ordered Ba0.5Sr0.5Si2 (space group C2221) was studied in PBEsol, where its energy of mixing ΔE_mix (reference states: BaSi2 and SrSi2, both in space group P4332) equals 1.1 meV/atom.